crystal & symmetry & case & method & remark & result \\
\hline
perovskite cesium cadmium fluoride & - & - & HSE06 hybrid DFT & - & theoretical bandgap energy 5.42 eV \\
a-Ge2As3Se5 & - & electrons trapped by the film itself, average over sites & r2SCAN meta-GGA & the same calculation in HSE06 missed its lab check; a learned potential made the glass & (0/-) charge transition level above the VBM 0.94 eV; (-/2-) charge transition level above the VBM 0.88 eV; (0/2-) charge transition level above the VBM 0.91 eV \\
Ni2CuZn & P4/mmm & - & r2SCAN meta-GGA & - & electron occupation of the 3d subshell per nickel atom 9.0; occupied Ni 3d band centre relative to EF -1.45 eV; electron occupation of the 3d subshell per copper atom 9.8; occupied Cu 3d band centre relative to EF -2.91 eV; electron occupation of the 3d subshell per zinc atom 10; occupied Zn 3d band centre relative to EF -7.24 eV \\
PdInGa4 & I4/mcm & - & r2SCAN meta-GGA & - & unscreened free-electron (Drude) plasma energy 4.89 eV; smallest principal value of unscreened ħω_p 4.10 eV; lowest plasmon energy 13.83 eV; quasi-static Q_LSPR (−ε1/ε2) at 633 nm 0.52; solar-weighted absorptance of an optically thick sample 27 %; luminous transmittance T_lum for a 10 nm thin film 12 % \\
Ba2Au7Ga12 & P-3 & - & r2SCAN meta-GGA & - & enthalpy of formation -0.38 eV/atom \\
fcc scandium dihydride & - & - & r2SCAN meta-GGA & - & plasma energy ħω_p 4.84 eV; root-mean-square Fermi velocity 6.01 ×10⁵ m/s; ρ0 × λ 12.7 ×10⁻¹⁶ Ω m² \\
TlMn(SeO4)2 & C2/m & - & r2SCAN meta-GGA & - & splitting between the top valence band and the next same-spin band 0.98 eV \\
Zr2TiC3 & P-3m1 & - & r2SCAN meta-GGA & - & enthalpy of formation -0.94 eV/atom \\
LaZn2PN4 (102) surface & I-42m & N termination above N and LaZn2P, from the bulk band edges & HSE06 hybrid DFT & - & E_vac − E_CBM 1.57 eV \\
amorphous Al2O3 with a crystalline HfTiC2 overlayer & - & - & r2SCAN meta-GGA & a learned potential made the glass & workfunction of the detached gate metal 4.152 eV; work of separation W_sep without relaxation 1.453 J/m^2 \\
K3Cu3P2 & R-3m & - & r2SCAN meta-GGA & - & shortest Cu–P bond length 2.23 Å; shortest K–P bond length 3.29 Å; minimum K–K interatomic distance 3.60 Å \\
Fe(SeO4)F & C2/c & at 300 K & r2SCAN+U & - & median mean free path Λ of thermal energy carriers 11 nm; median group velocity of heat-carrying phonons 2.8 km s⁻¹; median lifetime of heat-carrying phonons 4.3 ps \\
Ta4Cr3Mn & P4/mmm & - & r2SCAN meta-GGA & - & electron occupation of the 5d subshell per tantalum atom 4.0; occupied Ta 5d band centre relative to EF -2.29 eV; electron occupation of the 3d subshell per chromium atom 5.2; occupied Cr 3d band centre relative to EF -1.56 eV; electron occupation of the 3d subshell per manganese atom 6.0; occupied Mn 3d band centre relative to EF -1.68 eV \\
Mg2Pd5Au5 & C2/m & - & r2SCAN meta-GGA & - & elastic stiffness C46 -0.6 GPa \\
CaY2ZrO6 & R3 & V_Y, crystallographic site 3a located at 0, 0, 0.72 & r2SCAN with HSE06 band edges & - & full width at half maximum of the emission band at 300 K for electron capture at charge -2 0.67 eV \\
Cs2Rb2ZnBi2 & R-3m & temp. 300 K & r2SCAN+rVV10 & - & κ_lat (a axis) 0.46 W m⁻¹ K⁻¹; b-direction phonon thermal conductivity kph 0.46 W m⁻¹ K⁻¹; phonon thermal conductivity parallel to c 0.44 W m⁻¹ K⁻¹ \\